Formula, Symmetry, Theory, Result
La2FeCoO6, P21/c, PBE+U, cell volume (Z = 2) 245.8 Å³
calcium carbide-III, -, r2SCAN-L, cell volume 190.9 Å³; number of formula units Z 4; volume per atom 15.91 Å³
orthorhombic NiIrF7, "Imma, no. 74", r2SCAN+U, cell volume 521.6 Å³; number of formula units Z 4
orthorhombic BaAu2P4, "Fddd, no. 70", r2SCAN+rVV10, cell volume 1268 Å³; number of formula units Z 8; volume per atom 22.65 Å³